Calculated properties

crystal	symmetry	theory	unit cell volume (Z = 2) [Å³]
TiAl	P63/mmc	MS2	66.42